compound & space group & functional & result \\
\hline
Ca2Ni4Sb3As & P-4m2 & DFT-r2SCAN & states at Fermi level with spin-orbit coupling 0.52 per eV per atom \\
CaSn2Bi & P4/mmm & r2SCAN+rVV10 & states at Fermi level with spin-orbit coupling 0.57 per eV per atom \\
Ba3La3MgTe8 & R-3m & r2SCAN+rVV10 & states at Fermi level with spin-orbit coupling 0.27 per eV per atom \\
La2AuGa3Al4 & P-4m2 & DFT-r2SCAN & states at Fermi level with spin-orbit coupling 0.22 per eV per atom \\
Ba6AuIn2 & P2_1/c & DFT-r2SCAN & states at Fermi level with spin-orbit coupling 0.80 per eV per atom \\
Ni3VTe2Se2 & Cmm2 & DFT-r2SCAN & states at Fermi level with spin-orbit coupling 0.53 per eV per atom \\
Ta5W4 & I4/mmm & DFT-r2SCAN & states at Fermi level with spin-orbit coupling 0.87 per eV per atom; cohesive energy with spin-orbit coupling 7.60 eV/atom \\
NiPd2Te4 & C2/m & DFT-r2SCAN & states at Fermi level with spin-orbit coupling 0.48 per eV per atom \\
Tl3Mg2SbTe6 & C2/m & r2SCAN+rVV10 & states at Fermi level with spin-orbit coupling 0.47 per eV per atom \\
Sc4Ir5Ga & P4/mmm & DFT-r2SCAN & states at Fermi level with spin-orbit coupling 0.20 per eV per atom \\
Ba2Au5Al & I4mm & DFT-r2SCAN & states at Fermi level with spin-orbit coupling 0.39 per eV per atom \\
CaYAu6 & C2/m & DFT-r2SCAN & states at Fermi level with spin-orbit coupling 0.37 per eV per atom \\
InRh3Te5 & P2/m & DFT-r2SCAN & states at Fermi level with spin-orbit coupling 0.40 per eV per atom \\
La2TcPt3Si4 & P-4m2 & DFT-r2SCAN & states at Fermi level with spin-orbit coupling 0.35 per eV per atom \\
Sc5MgIr6 & Immm & DFT-r2SCAN & states at Fermi level with spin-orbit coupling 0.26 per eV per atom; cohesive energy with spin-orbit coupling 6.01 eV/atom \\
MgPd2Au2 & C2/m & DFT-r2SCAN & states at Fermi level with spin-orbit coupling 0.32 per eV per atom \\
CuGeAsTe & R3m & r2SCAN+rVV10 & states at Fermi level with spin-orbit coupling 0.25 per eV per atom \\
MgAgSb & Pnma & DFT-r2SCAN & states at Fermi level with spin-orbit coupling 0.07 per eV per atom \\
BaNiSbH2 & P6_3/mmc & DFT-r2SCAN & states at Fermi level with spin-orbit coupling 0.32 per eV per atom \\
ScPtCu2 & Pmmn & DFT-r2SCAN & states at Fermi level with spin-orbit coupling 0.41 per eV per atom; cohesive energy with spin-orbit coupling 4.84 eV/atom \\
CaAu5In & I-4m2 & DFT-r2SCAN & states at Fermi level with spin-orbit coupling 0.31 per eV per atom \\
Y12Ru6Bi & Im-3 & DFT-r2SCAN & states at Fermi level with spin-orbit coupling 0.78 per eV per atom \\
CoCr4Te8 & P-3m1 & DFT-r2SCAN & states at Fermi level with spin-orbit coupling 0.31 per eV per atom \\
Mg2Pd2Bi & P4/mbm & DFT-r2SCAN & states at Fermi level with spin-orbit coupling 0.42 per eV per atom \\